Simulation summary

We ran PBEsol, on the structure from r2SCAN+rVV10 on Tl2PbHfSe4 (space group C2/c, monoclinic) and found that its electronic permittivity in PBEsol is 12.26.